Calculated properties

According to HSE06 hybrid DFT, Bi3TaO7 in P-1 has an electronic permittivity of 5.39, a refractive index of 2.32, a birefringence of 0.049, a reflectance below the gap of 0.158 and an electronic polarisability of 23.3 Å³ per formula unit.
At the HSE06 hybrid DFT level, monoclinic Ag1 Co1 F5 in C2/c shows an electronic permittivity of 3.10, a refractive index of 1.76, a birefringence of 0.364, a reflectance below the gap of 0.076 and an electronic polarisability of 9.41 Å³ per formula unit.
At the r2SCAN meta-GGA level, orthorhombic F2 Se3 Sn1 Sr2 in Pnma shows an electronic permittivity of 4.83, an ionic permittivity of 6.84, a refractive index of 2.20, a birefringence of 0.146, a reflectance below the gap of 0.140 and an electronic polarisability of 24.6 Å³ per formula unit.
According to HSE06 hybrid DFT, Y2O2Te in I4/mmm has an electronic permittivity of 6.11, a refractive index of 2.47, a birefringence of 0.306, a reflectance below the gap of 0.180 and an electronic polarisability of 14.4 Å³ per formula unit.
According to r²SCAN+U, Ba4NiO6 in R-3c has an electronic permittivity of 5.10, an ionic permittivity of 14.6, a refractive index of 2.26, a birefringence of 0.027, a reflectance below the gap of 0.149 and an electronic polarisability of 25.6 Å³ per formula unit.
At the HSE06 hybrid DFT level, monoclinic Cu2 O4 Y1 in C2/c shows an electronic permittivity of 5.84, a refractive index of 2.42, a birefringence of 0.546, a reflectance below the gap of 0.172 and an electronic polarisability of 11.2 Å³ per formula unit.
According to r2SCAN meta-GGA, tetragonal Bi2 Br1 Dy1 O4 in P4/mmm has an electronic permittivity of 5.37, an ionic permittivity of 18.4, a refractive index of 2.32, a birefringence of 0.162, a reflectance below the gap of 0.158 and an electronic polarisability of 19.7 Å³ per formula unit.
At the r²SCAN and r²SCAN+rVV10 level, SnGe4Te4Se in R3m shows an electronic permittivity of 34.1, an ionic permittivity of 50.1, a refractive index of 5.84, a birefringence of 0.603, a reflectance below the gap of 0.501 and an electronic polarisability of 59.6 Å³ per formula unit.
At the r2SCAN meta-GGA level, NaSr3NbO6 in R-3c shows an electronic permittivity of 3.77, an ionic permittivity of 14.2, a refractive index of 1.94, a birefringence of 0.044, a reflectance below the gap of 0.103 and an electronic polarisability of 18.3 Å³ per formula unit.
According to r²SCAN and r²SCAN+rVV10, monoclinic Ag1 Cd2 In1 S4 in Cm has an electronic permittivity of 6.15, an ionic permittivity of 3.53, a refractive index of 2.48, a birefringence of 0.026, a reflectance below the gap of 0.181 and an electronic polarisability of 29.7 Å³ per formula unit.
At the HSE06 hybrid DFT level, ZnAl$_{2}$O$_{4}$ spinel in Fd$\bar{3}$m shows an electronic permittivity of 3.13, a refractive index of 1.77, a birefringence of 0.000, a reflectance below the gap of 0.077 and an electronic polarisability of 6.54 Å³ per formula unit. In the lab, it shows a refractive index of 1.805 (spinel, at 589 nm, artificial).
According to r2SCAN meta-GGA, cubic Cu6 Se8 Sn1 W1 in F$\bar{4}$3m has an electronic permittivity of 9.23, an ionic permittivity of 1.36, a refractive index of 3.04, a birefringence of 0.000, a reflectance below the gap of 0.255 and an electronic polarisability of 63.0 Å³ per formula unit.
According to HSE06 hybrid DFT, orthorhombic As3 Ba3 Nb1 O1 in Pnma has an electronic permittivity of 6.77, a refractive index of 2.60, a birefringence of 0.358, a reflectance below the gap of 0.198 and an electronic polarisability of 39.8 Å³ per formula unit.
At the r2SCAN meta-GGA level, cubic Mg6 O8 Si1 in Fm$\bar{3}$m shows an electronic permittivity of 2.87, an ionic permittivity of 5.40, a refractive index of 1.69, a birefringence of 0.000, a reflectance below the gap of 0.066 and an electronic polarisability of 13.1 Å³ per formula unit.
According to HSE06 hybrid DFT, tetragonal Ba3 O5 V1 in P4/ncc has an electronic permittivity of 3.78, a refractive index of 1.94, a birefringence of 0.027, a reflectance below the gap of 0.103 and an electronic polarisability of 18.2 Å³ per formula unit.
According to r²SCAN+U and HSE06, InCrMo2O8 in P-3m1 (remark: has imaginary modes) has an electronic permittivity of 3.80, an ionic permittivity of 13.0, a refractive index of 1.95, a birefringence of 0.131, a reflectance below the gap of 0.104 and an electronic polarisability of 23.1 Å³ per formula unit.
According to HSE06 hybrid DFT, B1 SrTe has an electronic permittivity of 5.32, a refractive index of 2.31, a birefringence of 0.000, a reflectance below the gap of 0.156 and an electronic polarisability of 10.4 Å³ per formula unit. As measured, it has a refractive index of 2.408 (at 589 nm).
At the HSE06 hybrid DFT level, Co(H3PO4)2(H2PO4)2 in P-1 shows an electronic permittivity of 2.42, a refractive index of 1.56, a birefringence of 0.066, a reflectance below the gap of 0.047 and an electronic polarisability of 22.2 Å³ per formula unit.
According to HSE06 hybrid DFT, rhombohedral F3 Ni1 in R$\bar{3}$ has an electronic permittivity of 4.00, a refractive index of 2.00, a birefringence of 0.073, a reflectance below the gap of 0.111 and an electronic polarisability of 5.11 Å³ per formula unit.
At the r²SCAN and r²SCAN+rVV10 level, tetragonal Ba4 P2 Se1 in I4$_{1}$/amd (remark: has imaginary modes) shows an electronic permittivity of 6.25, a refractive index of 2.50, a birefringence of 0.123, a reflectance below the gap of 0.184, an electronic polarisability of 41.1 Å³ per formula unit and a highest polar longitudinal frequency of 277 cm-1.
At the HSE06 hybrid DFT level, cubic Ca1 F6 Ge1 in Fm$\bar{3}$m shows an electronic permittivity of 1.80, a refractive index of 1.34, a birefringence of 0.000, a reflectance below the gap of 0.021 and an electronic polarisability of 6.62 Å³ per formula unit.
According to r²SCAN and HSE06, LaPdIrO6 in P-31c has an electronic permittivity of 6.45, an ionic permittivity of 11.2, a refractive index of 2.54, a birefringence of 0.573, a reflectance below the gap of 0.189 and an electronic polarisability of 18.8 Å³ per formula unit.
According to HSE06 hybrid DFT, trigonal F6 Ga1 In1 Sn1 in P3m1 has an electronic permittivity of 3.04, a refractive index of 1.74, a birefringence of 0.062, a reflectance below the gap of 0.073 and an electronic polarisability of 13.5 Å³ per formula unit.
At the r2SCAN meta-GGA level, rhombohedral Al1 Ga1 Sb2 in R3m shows an electronic permittivity of 12.69, a lowest optical vibration at Γ of 50 cm⁻¹, a highest vibration at Γ, with the longitudinal shift of 329 cm⁻¹ and a largest principal static permittivity of 14.1.